Task: estimate the an independent-particle absorption spectrum (r2SCAN, shifted to HSE06's gap) result for GaCsS2-mC16 (C2/c) (gap: HSE06, wavelength: 589, thickness: 500).
Answer: calculated optical absorption edge minus bandgap 0.24 eV, n at 589 nm 2.01 and birefringence at 589 nm 0.121

Q: What does an independent-particle absorption spectrum (r2SCAN, shifted to HSE06's gap) give for Nd2CdO2Se2 (P42/nmc) (remark: 4f levels left out)?
A: The calculated optical absorption edge minus bandgap is 0.04 eV, the birefringence at 589 nm is 0.059 and the n at 589 nm is 2.54.

Q: What does an independent-particle absorption spectrum (r2SCAN+rVV10, shifted to HSE06's gap) give for NbSnO4 (Cm)?
A: The calculated optical absorption edge minus bandgap is 0.42 eV, the birefringence at 589 nm is 0.029 and the n at 589 nm is 2.51.

Q: What does an independent-particle absorption spectrum (r2SCAN+rVV10, shifted to HSE06's gap) give for Cd2AsI (P3m1)?
A: The calculated optical absorption edge minus bandgap is 0.01 eV, the birefringence at 589 nm is 0.212 and the n at 589 nm is 2.76.

Q: What does an independent-particle absorption spectrum (r2SCAN, shifted to HSE06's gap) give for Hg2SiO4 (Pnma) (gap: HSE06, wavelength: 589, thickness: 500)?
A: The calculated optical absorption edge minus bandgap is 0.66 eV, the n at 589 nm is 2.04 and the birefringence at 589 nm is 0.128.
Experimentally, Hg2SiO4 (phase not stated) has a refractive index of 1.95 (at 589 nm, greatest principal value).